| Compound | Space group | Method | Remark | Energy of mixing from Sr2Ga3 and Sr2Al3 in the Cmcm structure [meV/atom] |
|---|---|---|---|---|
| ordered Sr₂Al₀.₅Ga₂.₅ | Amm2 | r²SCAN | doubtful: the cell and its end members may not have kept one structure | -8.620 |